Simulation summary

Crystal & Space group & Theory & Result \\
\hline
Sr$_{2}$Ca$_{4}$Te$_{5}$Se & C2/m, no. 12 & MS0 & unit cell volume 806.3 Å³; number of formula units Z 2; volume per atom 33.59 Å³ \\
LiNO₃ & #167 & PBE & unit cell volume (hexagonal axes) 304.8 Å³; number of atoms in the cell 30; volume per atom 10.16 Å³ \\
InOCl & Pmmn, no. 59 & vdW-DF3-opt2 & unit cell volume 117.5 Å³; number of formula units Z 2 \\
RbHf$_{2}$N$_{3}$ & I4/mmm, no. 139 & HSE06 & unit cell volume (12 atoms) 187.2 Å³ \\
AgAuCl$_{6}$ & C2/m, no. 12 & r2SCAN+rVV10 & unit cell volume 428.8 Å³; number of formula units Z 2 \\
Rb$_{3}$Cr$_{3}$Te$_{5}$S & Cm, no. 8 & PBEsol & unit cell volume (24 atoms) 674.8 Å³ \\
Hf2Zr3Ge5 & R-3m & r2SCAN & unit cell volume (hexagonal axes) 606.9 Å³; number of formula units Z 3 \\
MnPSe$_{3}$ & C2/m, no. 12 & rev-vdW-DF2 & unit cell volume 456.7 Å³; number of atoms in the cell 20 \\
MoSi & Cmmm, no. 65 & revPBE & unit cell volume (4 atoms) 58.34 Å³ \\
Ni3CdN & Pm-3m & PET-OMat-S (machine-learned potential) & unit cell volume 57.14 Å³; number of atoms in the cell 5 \\
Zr$_{3}$N & P6$_{3}$22, no. 182 & r2SCAN & unit cell volume 146.5 Å³; number of atoms in the cell 8 \\
CaIrN & P42/mmc & r2SCAN+SOC & unit cell volume 98.92 Å³; number of formula units Z 2; volume per atom 16.49 Å³ \\